α-IrV in Cmmm / vdW-DF-cx / average DOS within approximately ±0.4 eV of the Fermi level: 0.754 states/eV per atom
GaI2Cl in P-1 / r2SCAN+rVV10 / m* of holes at 12° from the normal to (001): 2.0 m_0 / hole mass mh at 12° off the b-axis: 3.3 m_0 / hole effective mass at 14° from the a* axis: 8.9 m_0
CuZnFe2S4 in I-42m / r²SCAN / G: 27 GPa / Young's modulus (Y): 72 GPa
Hf4Ba5O13 in I4/mmm, +1% [001] uniaxial strain / GGA-PBEsol / mean atomic volume: 15.0 Å³ per atom
Mn2ZnF6 in Pnnm / r2SCAN+U / AFM–PM transition temperature TN: 16 K / mean-field transition temperature TMF: 38 K / Weiss temperature: -36 K
AgMgGaF6 in P-31c / r2SCAN shifted to the HSE06 gap / photon energy at which the direct absorption coefficient reaches 1 μm⁻¹: 5.26 eV / calculated absorption onset energy minus bandgap: 0.70 eV / photon energy at which the direct absorption coefficient reaches 10 μm⁻¹: 8.00 eV / absorption coefficient at 589 nm from direct transitions: 0.00 per μm / ideal solar cell efficiency for a 0.5 μm thick absorber with direct absorption only: 0.0 %
zinc-blende Si0.5Ge0.5, As_Si-F_i associate, ordered mixed crystal / r²SCAN (remark: As_Si–F_i(+2) can rearrange into a lower defect; F_i(+1) can rearrange into a lower defect; F_i can rearrange into a lower defect) / association energy (energy released on pairing) for As_Si^{+} + F_i^{+} ⇌ (As_Si–F_i)^{2+}: -0.30 eV
AcNd2Tl3Te6 in C2/m / r2SCAN+rVV10 (remark: 4f levels left out) / energy above the hull (EAH): 12 meV per atom / density: 7.06 g/cm³ / spin-orbit-corrected formation energy per atom: -1.234 eV/atom
ZnAu2F8 in P21/c / r²SCAN / Raman shift of the strongest line: 593 cm^-1 / percentage of the total Raman spectral area in the strongest line: 56 / scattering efficiency of the most intense Raman band: 670 ×10⁻⁹ per cm per sr / combined scattering efficiency of all Raman-active modes: 1200 ×10⁻⁹ per cm per sr / directionally averaged high-frequency permittivity: 2.85
CrLi5Br2Cl6 in Cmmm / HSE06 / magnitude of the largest Cr magnetic moment within atomic spheres: 2.81 μB
Ga5Hf3 in Cmcm / r²SCAN / average interband ε₂ between 800 and 2500 nm: 32
V2TiO4 in Fd-3m, (111) surface plane, outermost layer a half layer of V, subsurface 4 O, from the bulk band edges / r2SCAN+U / surface electron affinity (EA): 1.87 eV
GaAu2BaGe in I-4m2, -1.5% biaxial strain parallel to (110) / SevenNet-0 (machine-learned potential) / lowest Γ-point phonon frequency excluding acoustic modes (imaginary reported as negative): 44.20 cm^-1
PtTaS2Se2 in Cm, 2D slab, 3-layer / r2SCAN+D3(BJ) / mean NN distance: 2.438 Å / out-of-plane distance between the outermost atoms: 15.07 Å / mean interlayer d-spacing: 5.931 Å
GaY3Se2 in Immm / r²SCAN / ΔHf: -1.67 eV/atom
Cu6SnO8 in Fm-3m, neutral Sn interstitial, 30-atom cell / HSE06 (remark: doubtful: the run may have ended in a false, metastable or unconverged electronic or spin state) / average DOS within approximately ±0.4 eV of the Fermi level: 0.322 states/eV per atom
ZnAlPS in R3m / HSE06 / calculated bandgap: 3.00 eV
KSr4(BO3)3 in Ama2 / r²SCAN / average partial charge on potassium by Bader partitioning: 0.85 e / average partial charge on strontium by Bader partitioning: 1.63 e / average partial charge on boron by Bader partitioning: 2.38 e / average partial charge on oxygen by Bader partitioning: -1.61 e
Zn2Ca3Si4 in C2/m / r²SCAN / CIELAB lightness: 71 / CIELAB a* (+ red, − green): -5 / b* (CIELAB color): -1 / CIELAB chroma C*: 5
AuScCa2O6 in Fm-3m / MACE-MPA-0 (machine-learned potential) / lowest Γ-point phonon frequency excluding acoustic modes (imaginary reported as negative): -218.8 cm^-1
C12H16Cl2O3S in P-1 / r2SCAN+rVV10 / mean atomic volume: 9.9 Å³ per atom
cubic potassium chlorate(VII) / r²SCAN / directionally averaged high-frequency permittivity: 2.04
chalcopyrite SnBeAs2 / HSE06+SOC / Seebeck coefficient at zero doping and T = 900 K: -39 μV K⁻¹
La2Ni2In3 in C2/m / r²SCAN / principal EFG component Vzz at the La site: 11.2 ×10²¹ V/m² / electric field gradient asymmetry η at the lanthanum nucleus: 0.83 / modulus of the lanthanum nuclear quadrupole coupling e²Qq/h: 56.0 MHz / frequency of the uppermost La NQR line: 11.1 MHz / principal EFG component Vzz at the Ni site: -2.23 ×10²¹ V/m² / electric field gradient asymmetry η at the nickel nucleus: 0.99